Computed values

Task: estimate the HSE06 + SOC result for conduction electrons in orthorhombic Na2GeO3 (Cmc21).
Answer: Seebeck coefficient at 900 K and a carrier concentration of 1e+18 cm⁻³ -530 uV/K, Seebeck coefficient at 900 K and a carrier concentration of 1e+19 cm⁻³ -334 uV/K and Seebeck coefficient at 900 K and a carrier concentration of 1e+20 cm⁻³ -152 uV/K

Task: estimate the HSE06 + SOC result for hole transport in α-BaZn2As2.
Answer: Seebeck coefficient at 900 K and a carrier concentration of 1e+18 cm⁻³ 310 uV/K, Seebeck coefficient at 900 K and a carrier concentration of 1e+19 cm⁻³ 373 uV/K, Seebeck coefficient at 900 K and a carrier concentration of 1e+20 cm⁻³ 205 uV/K and Seebeck coefficient at 900 K and a carrier concentration of 1e+21 cm⁻³ 77 uV/K

Task: estimate the r2SCAN + SOC result for conduction electrons in orthorhombic CdSiN2 (Pna21).
Answer: Seebeck coefficient at 900 K and a carrier concentration of 1e+18 cm⁻³ -497 uV/K, Seebeck coefficient at 900 K and a carrier concentration of 1e+19 cm⁻³ -302 uV/K and Seebeck coefficient at 900 K and a carrier concentration of 1e+20 cm⁻³ -129 uV/K

Q: What does HSE06 + SOC give for holes in PdAs2 (Pa-3)?
A: The Seebeck coefficient at 900 K and a carrier concentration of 1e+18 cm⁻³ is 30 uV/K, the Seebeck coefficient at 900 K and a carrier concentration of 1e+19 cm⁻³ is 31 uV/K, the Seebeck coefficient at 900 K and a carrier concentration of 1e+20 cm⁻³ is 38 uV/K and the Seebeck coefficient at 900 K and a carrier concentration of 1e+21 cm⁻³ is 75 uV/K.

Task: estimate the HSE06 + SOC result for conduction electrons in tetragonal Cu2CdGeSe4.
Answer: Seebeck coefficient at 900 K and a carrier concentration of 1e+18 cm⁻³ -356 uV/K, Seebeck coefficient at 900 K and a carrier concentration of 1e+19 cm⁻³ -186 uV/K and Seebeck coefficient at 900 K and a carrier concentration of 1e+20 cm⁻³ -102 uV/K

Q: What does r2SCAN + SOC give for hole transport in monoclinic CaGa2TeO6 (C2/c)?
A: The Seebeck coefficient at 900 K and a carrier concentration of 1e+18 cm⁻³ is 825 uV/K, the Seebeck coefficient at 900 K and a carrier concentration of 1e+19 cm⁻³ is 627 uV/K, the Seebeck coefficient at 900 K and a carrier concentration of 1e+20 cm⁻³ is 428 uV/K and the Seebeck coefficient at 900 K and a carrier concentration of 1e+21 cm⁻³ is 227 uV/K.

Q: What does HSE06 + SOC give for hole transport in orthorhombic Ca3Al2Ge2 (Immm)?
A: The Seebeck coefficient at 900 K and a carrier concentration of 1e+18 cm⁻³ is -3 uV/K, the Seebeck coefficient at 900 K and a carrier concentration of 1e+19 cm⁻³ is -3 uV/K and the Seebeck coefficient at 900 K and a carrier concentration of 1e+21 cm⁻³ is -7 uV/K.

Task: estimate the r2SCAN + SOC result for conduction electrons in triclinic SrBiVO5 (P-1).
Answer: Seebeck coefficient at 900 K and a carrier concentration of 1e+18 cm⁻³ -774 uV/K, Seebeck coefficient at 900 K and a carrier concentration of 1e+19 cm⁻³ -576 uV/K, Seebeck coefficient at 900 K and a carrier concentration of 1e+20 cm⁻³ -377 uV/K and Seebeck coefficient at 900 K and a carrier concentration of 1e+21 cm⁻³ -175 uV/K

Q: What does HSE06 + SOC give for conduction electrons in tetragonal LiBeP (P4/nmm)?
A: The Seebeck coefficient at 900 K and a carrier concentration of 1e+18 cm⁻³ is -548 uV/K, the Seebeck coefficient at 900 K and a carrier concentration of 1e+19 cm⁻³ is -353 uV/K, the Seebeck coefficient at 900 K and a carrier concentration of 1e+20 cm⁻³ is -187 uV/K and the Seebeck coefficient at 900 K and a carrier concentration of 1e+21 cm⁻³ is -135 uV/K.

Q: What does r2SCAN + SOC give for hole transport in monoclinic BaBiO2(NO3) (Cm)?
A: The Seebeck coefficient at 900 K and a carrier concentration of 1e+18 cm⁻³ is 742 uV/K, the Seebeck coefficient at 900 K and a carrier concentration of 1e+19 cm⁻³ is 544 uV/K, the Seebeck coefficient at 900 K and a carrier concentration of 1e+20 cm⁻³ is 346 uV/K and the Seebeck coefficient at 900 K and a carrier concentration of 1e+21 cm⁻³ is 154 uV/K.

Task: estimate the r2SCAN + SOC result for hole transport in monoclinic SnI2 (C2/m).
Answer: Seebeck coefficient at 900 K and a carrier concentration of 1e+18 cm⁻³ 684 uV/K, Seebeck coefficient at 900 K and a carrier concentration of 1e+19 cm⁻³ 486 uV/K, Seebeck coefficient at 900 K and a carrier concentration of 1e+20 cm⁻³ 291 uV/K and Seebeck coefficient at 900 K and a carrier concentration of 1e+21 cm⁻³ 106 uV/K

Task: estimate the r2SCAN + SOC result for hole transport in orthorhombic InP4N7 (Pmn21).
Answer: Seebeck coefficient at 900 K and a carrier concentration of 1e+18 cm⁻³ 775 uV/K, Seebeck coefficient at 900 K and a carrier concentration of 1e+19 cm⁻³ 576 uV/K, Seebeck coefficient at 900 K and a carrier concentration of 1e+20 cm⁻³ 378 uV/K and Seebeck coefficient at 900 K and a carrier concentration of 1e+21 cm⁻³ 183 uV/K

Q: What does HSE06 + SOC give for hole transport in monoclinic RhSbP (P21/c)?
A: The Seebeck coefficient at 900 K and a carrier concentration of 1e+18 cm⁻³ is 283 uV/K, the Seebeck coefficient at 900 K and a carrier concentration of 1e+19 cm⁻³ is 452 uV/K, the Seebeck coefficient at 900 K and a carrier concentration of 1e+20 cm⁻³ is 290 uV/K and the Seebeck coefficient at 900 K and a carrier concentration of 1e+21 cm⁻³ is 125 uV/K.

Q: What does r2SCAN + SOC give for hole transport in hexagonal YN (P63/mmc)?
A: The Seebeck coefficient at 900 K and a carrier concentration of 1e+18 cm⁻³ is 590 uV/K, the Seebeck coefficient at 900 K and a carrier concentration of 1e+19 cm⁻³ is 400 uV/K, the Seebeck coefficient at 900 K and a carrier concentration of 1e+20 cm⁻³ is 220 uV/K and the Seebeck coefficient at 900 K and a carrier concentration of 1e+21 cm⁻³ is 107 uV/K.

Q: What does r2SCAN + SOC give for conduction electrons in orthorhombic AgCuS (Cmcm) (remark: The undoped crystal's own electrons and holes change the coefficient by 10 μV/K or more up to 10¹⁹ per cm³ at 600 K and up to 10¹⁹ at 900 K, and the second set's often at heavier doping and lower temperature too. Those values hang on the gap, and on giving electrons and holes the same relaxation time. r2SCAN usually makes a gap too narrow. HSE06 gives these bands a gap of 1.03 eV)?
A: The Seebeck coefficient at 900 K and a carrier concentration of 1e+19 cm⁻³ is -228 uV/K, the Seebeck coefficient at 900 K and a carrier concentration of 1e+20 cm⁻³ is -310 uV/K and the Seebeck coefficient at 900 K and a carrier concentration of 1e+21 cm⁻³ is -133 uV/K.

Task: estimate the r2SCAN + SOC result for hole transport in orthorhombic Ag2SnTeS2 (Imm2) (remark: The undoped crystal's own electrons and holes change the coefficient by 10 μV/K or more up to 10¹⁹ per cm³ at 600 K and up to 10¹⁹ at 900 K, and the second set's often at heavier doping and lower temperature too. Those values, of which some even have their sign reversed, hang on the gap, and on giving electrons and holes the same relaxation time. r2SCAN usually makes a gap too narrow. HSE06 gives these bands a gap of 0.94 eV).
Answer: Seebeck coefficient at 900 K and a carrier concentration of 1e+18 cm⁻³ -106 uV/K, Seebeck coefficient at 900 K and a carrier concentration of 1e+19 cm⁻³ 204 uV/K, Seebeck coefficient at 900 K and a carrier concentration of 1e+20 cm⁻³ 263 uV/K and Seebeck coefficient at 900 K and a carrier concentration of 1e+21 cm⁻³ 113 uV/K

Task: estimate the HSE06 result for conduction electrons in trigonal Er2O2Se (P-3m1).
Answer: Seebeck coefficient at 900 K and a carrier concentration of 1e+18 cm⁻³ -653 uV/K, Seebeck coefficient at 900 K and a carrier concentration of 1e+19 cm⁻³ -455 uV/K, Seebeck coefficient at 900 K and a carrier concentration of 1e+20 cm⁻³ -262 uV/K and Seebeck coefficient at 900 K and a carrier concentration of 1e+21 cm⁻³ -101 uV/K

Q: What does HSE06 + SOC give for hole transport in tetragonal Zn2GeTe4 (I-42m)?
A: The Seebeck coefficient at 900 K and a carrier concentration of 1e+18 cm⁻³ is 538 uV/K, the Seebeck coefficient at 900 K and a carrier concentration of 1e+19 cm⁻³ is 431 uV/K, the Seebeck coefficient at 900 K and a carrier concentration of 1e+20 cm⁻³ is 241 uV/K and the Seebeck coefficient at 900 K and a carrier concentration of 1e+21 cm⁻³ is 91 uV/K.

Task: estimate the HSE06 + SOC result for conduction electrons in monoclinic Ag2ZnSiO4 (Pc).
Answer: Seebeck coefficient at 900 K and a carrier concentration of 1e+18 cm⁻³ -510 uV/K, Seebeck coefficient at 900 K and a carrier concentration of 1e+19 cm⁻³ -314 uV/K and Seebeck coefficient at 900 K and a carrier concentration of 1e+20 cm⁻³ -137 uV/K

Task: estimate the r2SCAN + SOC result for conduction electrons in rhombohedral WTe2 (R3m) (remark: The undoped crystal's own electrons and holes change the coefficient by 10 μV/K or more up to 10¹⁹ per cm³ at 900 K, and the second set's often at heavier doping and lower temperature too. Those values hang on the gap, and on giving electrons and holes the same relaxation time. r2SCAN usually makes a gap too narrow. HSE06 gives these bands a gap of 0.96 eV).
Answer: Seebeck coefficient at 900 K and a carrier concentration of 1e+18 cm⁻³ -264 uV/K, Seebeck coefficient at 900 K and a carrier concentration of 1e+19 cm⁻³ -495 uV/K, Seebeck coefficient at 900 K and a carrier concentration of 1e+20 cm⁻³ -326 uV/K and Seebeck coefficient at 900 K and a carrier concentration of 1e+21 cm⁻³ -147 uV/K

Q: What does r2SCAN + SOC give for hole transport in orthorhombic SrSn2O3 (Pcca)?
A: The Seebeck coefficient at 900 K and a carrier concentration of 1e+18 cm⁻³ is 786 uV/K, the Seebeck coefficient at 900 K and a carrier concentration of 1e+19 cm⁻³ is 587 uV/K, the Seebeck coefficient at 900 K and a carrier concentration of 1e+20 cm⁻³ is 389 uV/K and the Seebeck coefficient at 900 K and a carrier concentration of 1e+21 cm⁻³ is 194 uV/K.

Task: estimate the HSE06 + SOC result for conduction electrons in tetragonal ordered Ba0.5Sr0.5MgF4 (I-4).
Answer: Seebeck coefficient at 900 K and a carrier concentration of 1e+18 cm⁻³ -554 uV/K, Seebeck coefficient at 900 K and a carrier concentration of 1e+19 cm⁻³ -357 uV/K and Seebeck coefficient at 900 K and a carrier concentration of 1e+20 cm⁻³ -172 uV/K

Q: What does r2SCAN + SOC give for holes in Ag2S (Cmcm)?
A: The Seebeck coefficient at 900 K and a carrier concentration of 1e+18 cm⁻³ is 774 uV/K, the Seebeck coefficient at 900 K and a carrier concentration of 1e+19 cm⁻³ is 577 uV/K, the Seebeck coefficient at 900 K and a carrier concentration of 1e+20 cm⁻³ is 380 uV/K and the Seebeck coefficient at 900 K and a carrier concentration of 1e+21 cm⁻³ is 192 uV/K.

Task: estimate the HSE06 + SOC result for holes in BaAgRhF6 (P312) (remark: The holes are so heavy that they may hop rather than move in bands, which the calculation assumes).
Answer: Seebeck coefficient at 900 K and a carrier concentration of 1e+18 cm⁻³ 896 uV/K, Seebeck coefficient at 900 K and a carrier concentration of 1e+19 cm⁻³ 698 uV/K, Seebeck coefficient at 900 K and a carrier concentration of 1e+20 cm⁻³ 499 uV/K and Seebeck coefficient at 900 K and a carrier concentration of 1e+21 cm⁻³ 300 uV/K

Task: estimate the HSE06 + SOC result for conduction electrons in orthorhombic Ti3Sn2O10 (Cmm2).
Answer: Seebeck coefficient at 900 K and a carrier concentration of 1e+18 cm⁻³ -666 uV/K, Seebeck coefficient at 900 K and a carrier concentration of 1e+19 cm⁻³ -468 uV/K, Seebeck coefficient at 900 K and a carrier concentration of 1e+20 cm⁻³ -276 uV/K and Seebeck coefficient at 900 K and a carrier concentration of 1e+21 cm⁻³ -122 uV/K

Task: estimate the HSE06 + SOC result for hole transport in trigonal Sr5Ta4O15 (P-3c1) (remark: The holes are so heavy that they may hop rather than move in bands, which the calculation assumes).
Answer: Seebeck coefficient at 900 K and a carrier concentration of 1e+18 cm⁻³ 882 uV/K, Seebeck coefficient at 900 K and a carrier concentration of 1e+19 cm⁻³ 683 uV/K, Seebeck coefficient at 900 K and a carrier concentration of 1e+20 cm⁻³ 485 uV/K and Seebeck coefficient at 900 K and a carrier concentration of 1e+21 cm⁻³ 286 uV/K

Task: estimate the HSE06 + SOC result for hole transport in orthorhombic SrAg2SnSe4 (I222).
Answer: Seebeck coefficient at 900 K and a carrier concentration of 1e+18 cm⁻³ 324 uV/K, Seebeck coefficient at 900 K and a carrier concentration of 1e+19 cm⁻³ 313 uV/K and Seebeck coefficient at 900 K and a carrier concentration of 1e+20 cm⁻³ 140 uV/K

Task: estimate the HSE06 + SOC result for electrons in SrLaAuS3 (Cmcm).
Answer: Seebeck coefficient at 900 K and a carrier concentration of 1e+18 cm⁻³ -621 uV/K, Seebeck coefficient at 900 K and a carrier concentration of 1e+19 cm⁻³ -425 uV/K, Seebeck coefficient at 900 K and a carrier concentration of 1e+20 cm⁻³ -245 uV/K and Seebeck coefficient at 900 K and a carrier concentration of 1e+21 cm⁻³ -100 uV/K

Q: What does r2SCAN + SOC give for conduction electrons in hexagonal HfAuGa (P-6m2) (remark: The undoped crystal's own electrons and holes change the coefficient by 10 μV/K or more up to 10²¹ per cm³ at 300 K, up to 10²¹ at 600 K and up to 10²¹ at 900 K, and the second set's often at heavier doping and lower temperature too. Those values hang on the overlap, and on giving electrons and holes the same relaxation time. HSE06 gives these bands no gap)?
A: The Seebeck coefficient at 900 K and a carrier concentration of 1e+18 cm⁻³ is -14 uV/K, the Seebeck coefficient at 900 K and a carrier concentration of 1e+19 cm⁻³ is -14 uV/K, the Seebeck coefficient at 900 K and a carrier concentration of 1e+20 cm⁻³ is -15 uV/K and the Seebeck coefficient at 900 K and a carrier concentration of 1e+21 cm⁻³ is -21 uV/K.

Task: estimate the HSE06 + SOC result for hole transport in monoclinic Ba3Ag2S4 (C2/m).
Answer: Seebeck coefficient at 900 K and a carrier concentration of 1e+18 cm⁻³ 754 uV/K, Seebeck coefficient at 900 K and a carrier concentration of 1e+19 cm⁻³ 556 uV/K, Seebeck coefficient at 900 K and a carrier concentration of 1e+20 cm⁻³ 360 uV/K and Seebeck coefficient at 900 K and a carrier concentration of 1e+21 cm⁻³ 177 uV/K

Task: estimate the r2SCAN + SOC result for hole transport in sillimanite (Al2SiO5) (Pnma).
Answer: Seebeck coefficient at 900 K and a carrier concentration of 1e+18 cm⁻³ 846 uV/K, Seebeck coefficient at 900 K and a carrier concentration of 1e+19 cm⁻³ 648 uV/K, Seebeck coefficient at 900 K and a carrier concentration of 1e+20 cm⁻³ 449 uV/K and Seebeck coefficient at 900 K and a carrier concentration of 1e+21 cm⁻³ 252 uV/K

Task: estimate the r2SCAN + SOC result for holes in Mg3Ti2O7 (Cmc21).
Answer: Seebeck coefficient at 900 K and a carrier concentration of 1e+18 cm⁻³ 796 uV/K, Seebeck coefficient at 900 K and a carrier concentration of 1e+19 cm⁻³ 597 uV/K, Seebeck coefficient at 900 K and a carrier concentration of 1e+20 cm⁻³ 400 uV/K and Seebeck coefficient at 900 K and a carrier concentration of 1e+21 cm⁻³ 210 uV/K